Simulation summary

| formula | symmetry | functional | remark | result |
|---|---|---|---|---|
| Sr2GaTaO6 | I4/m | DFT (PBEsol) | - | unit cell volume (20 atoms) 243.3 Å³ |
| Cs2K2OIBr | I4mm | MACE-MPA-0 (machine-learned potential) | - | unit cell volume 555.2 Å³; number of atoms in the cell 14 |
| Ca4MgAg | F-43m | r2SCAN meta-GGA | - | unit cell volume 3219 Å³; number of atoms in the cell 96; volume per atom 33.53 Å³ |
| C2TaZr | C2/m | DFT (PBEsol) | - | unit cell volume 282.5 Å³; number of formula units Z 6 |
| IrCu | Pmmn | r2SCAN meta-GGA | - | unit cell volume (Z = 2) 52.74 Å³ |
| Co2Li14O9 | P-3 | PBE+U | - | unit cell volume 232.0 Å³; number of atoms in the cell 25 |
| CdGeSb2Te5 | P3m1 | rev-vdW-DF2 | - | unit cell volume 273.2 Å³; number of formula units Z 1 |
| ordered Cd0.875Zn0.125Te | P3m1 | Stillinger-Weber (force field) | - | unit cell volume (16 atoms) 531.0 Å³ |
| Ti5Co4Ag | P4/mmm | EAM (force field) | doubtful: it relaxed to a cell whose proportions differ from the given one's by over 8% | unit cell volume 149.1 Å³; number of atoms in the cell 10 |
| AlF4NO | Pmmn | r2SCAN+rVV10 | - | unit cell volume (28 atoms) 305.8 Å³; volume per atom 10.92 Å³ |
| CoSiW | Amm2 | PET-OMAD-S (machine-learned potential) | - | unit cell volume 288.9 Å³; number of formula units Z 8; volume per atom 12.04 Å³ |
| CuH2Ti2 | I4/mmm | r2SCAN meta-GGA | - | unit cell volume (Z = 2) 100.0 Å³; volume per atom 10.00 Å³ |
| Pb6SSe5 | C2/m | DFT (PBEsol) | - | unit cell volume 667.3 Å³; number of atoms in the cell 24 |
| Cd5HgTe6 | C2 | MACE-MPA-0 (machine-learned potential) | - | unit cell volume 884.4 Å³; number of formula units Z 2; volume per atom 36.85 Å³ |
| BeO4Rh2 | Fd-3m | HSE06 hybrid DFT | - | unit cell volume (Z = 8) 529.2 Å³ |
| AsBi2In8P3 | Pm | DFT-LDA | - | unit cell volume 335.3 Å³; number of formula units Z 1; volume per atom 23.95 Å³ |
| MoNb8W | P-1 | r2SCAN meta-GGA | - | unit cell volume 174.9 Å³; number of formula units Z 1 |
| CuSc2 | I4/mmm | PET-OMat-S (machine-learned potential) | - | unit cell volume 119.4 Å³; number of formula units Z 2 |
| ScPt5Sb | P4/mmm | HSE06 hybrid DFT | - | unit cell volume (7 atoms) 120.0 Å³ |
| FeMn2CoNi8 | P-31m | MEAM (force field) | - | unit cell volume (Z = 1) 135.4 Å³ |
| AsNb3S6 | P21/m | rev-vdW-DF2 | - | unit cell volume (Z = 2) 363.1 Å³; volume per atom 18.16 Å³ |
| As2Ge3Te6 | R-3m | r2SCAN+rVV10 | - | unit cell volume (hexagonal axes, Z = 3) 894.3 Å³ |
| GeO2Sn | P4mm | DFT-LDA | - | unit cell volume 59.00 Å³; number of formula units Z 1 |
| HfSe4Sn | P4/mmm | PBE+rVV10L | - | unit cell volume (6 atoms) 148.6 Å³ |